DFT results

crystal  symmetry  functional  result
U₂Cu₂As₃O  #129  r2SCAN+rVV10  volume of the unit cell (16 atoms) 275.8 Å³
K₂ZrCu₂S₄  #12  PET-OMat-S (machine-learned potential)  cell volume V (18 atoms) 378.3 Å³; volume per atom 21.01 Å³
MgZn₃Te₄  #215  MACE-MPA-0+D3(BJ) (machine-learned potential)  unit cell volume 238.3 Å³; number of formula units Z 1
WB  #11  DFT (PBEsol)  unit cell volume (Z = 2) 41.07 Å³
Ti₆N₅  #12  r2SCAN meta-GGA  volume of the unit cell (22 atoms) 226.8 Å³; volume per atom 10.31 Å³
CaP₄O₁₁  #14  r2SCAN+rVV10  volume of the conventional unit cell 947.2 Å³; number of formula units Z 4; volume per atom 14.80 Å³
Ge  #139  DFT (PBEsol)  volume of the unit cell 194.8 Å³; number of atoms in the cell 8
Sc3Zn4Si2  P-62m  HSE06 hybrid DFT  unit cell volume (9 atoms) 150.2 Å³
PtNi₄  #87  DFT (PBEsol)  volume of the unit cell 114.1 Å³; number of formula units Z 2
CaCu5-type YCo₅  -  MACE-MPA-0 (machine-learned potential)  conventional cell volume (Z = 1) 82.99 Å³
PbBiO₂(NO₃)  #8  r2SCAN+rVV10  unit cell volume (32 atoms) 457.6 Å³
Ti₈C₅  #166  SCAN  cell volume (hexagonal axes, Z = 3) 480.6 Å³
FeCl₂  #166  optB88-vdW  volume of the unit cell (hexagonal axes, Z = 3) 188.8 Å³
Rb₂PtI₆  #225  DFT (PBE)  conventional cell volume 1559 Å³; number of atoms in the cell 36
In₄GaBP₆  #8  PET-OMAD-S (machine-learned potential)  unit cell volume 523.1 Å³; number of atoms in the cell 24; volume per atom 21.79 Å³
Ti₃Mn₈In  #8  r2SCAN meta-GGA  unit cell volume (24 atoms) 356.2 Å³; volume per atom 14.84 Å³
anti-bixbyite Be₃P₂  -  r2SCAN meta-GGA  conventional cell volume (Z = 16) 1059 Å³
Cd2SiTe4  I-4  r2SCAN+rVV10  cell volume 451.8 Å³; number of formula units Z 2
TaMn₄Os  #216  MS0  volume of the conventional unit cell (Z = 4) 285.9 Å³; volume per atom 11.91 Å³
KSrBi  P4/nmm  HSE06 hybrid DFT  unit-cell volume (Z = 2) 278.1 Å³
In3GaN2As2  Cm  r2SCAN meta-GGA  unit cell volume 318.1 Å³; number of formula units Z 2
ScPt₂  #139  r2SCAN+D3(BJ)+SOC  unit-cell volume (Z = 2) 99.50 Å³
LiBi  P4/mmm  LAK  volume of the conventional unit cell (2 atoms) 51.30 Å³
Ga₂AlB₂P₅  #160  HISS  cell volume (hexagonal axes, 30 atoms) 496.3 Å³; volume per atom 16.54 Å³